crystal  space group  functional  remark  result
La2CoMnO6  P21/m  r2SCAN meta-GGA  -  volume of the unit cell 231.4 Å³; number of atoms in the cell 20; volume per atom 11.57 Å³
tetragonal Zr2Au3  P4/nmm, #129  HSE06 hybrid DFT  -  volume of the conventional unit cell 191.3 Å³; number of formula units Z 2; volume per atom 19.13 Å³
monoclinic ZrSn2S4  C2/m, #12  r2SCAN+rVV10  -  volume of the conventional unit cell 339.4 Å³; number of formula units Z 2; volume per atom 24.24 Å³
monoclinic BaTiS3  P2_1, #4  r2SCAN meta-GGA  -  volume of the unit cell 233.9 Å³; number of atoms in the cell 10
orthorhombic Rb2CuCl4  Cmce, #64  DFT (PBE)  -  unit-cell volume (28 atoms) 846.4 Å³
fcc Nb  -  PET-OMat-S (machine-learned potential)  -  volume of the unit cell (4 atoms) 75.78 Å³
AlLaNi2As2  P-3m1  MS0  -  unit-cell volume 98.95 Å³; number of formula units Z 1
tetragonal HgBeC4N4S4  I-4, #82  DFT (PBEsol)  doubtful: two programs disagree under PBEsol  unit-cell volume (28 atoms) 545.3 Å³; volume per atom 19.48 Å³
rhombohedral NaGaO2  R-3m, #166  HSE06 hybrid DFT  -  conventional cell volume (hexagonal axes) 122.9 Å³; number of atoms in the cell 12; volume per atom 10.24 Å³
trigonal Hg3Mn3Se2Te4  P3m1, #156  SevenNet-0 (machine-learned potential)  -  cell volume (Z = 1) 391.4 Å³
monoclinic TaNbO5  Pm, #6  PET-OMat-S (machine-learned potential)  -  conventional cell volume (7 atoms) 100.0 Å³; volume per atom 14.29 Å³
orthorhombic ordered W0.5Mo0.5  Cmmm, #65  DFT (PBEsol)  -  volume of the conventional unit cell (12 atoms) 185.2 Å³